r2SCAN meta-GGA predicts that CoCuSn4 (P4/mmm) has a Bader partial charge averaged over Co sites of -0.39 e, a Bader partial charge averaged over Cu sites of -0.36 e and a Bader partial charge averaged over Sn sites of 0.19 e.

r2SCAN meta-GGA predicts that hexagonal terbium(III) hydroxide (P63/m, no. 176) has a Bader partial charge averaged over Tb sites of 2.27 e, a Bader partial charge averaged over O sites of -1.30 e and a Bader partial charge averaged over H sites of 0.55 e.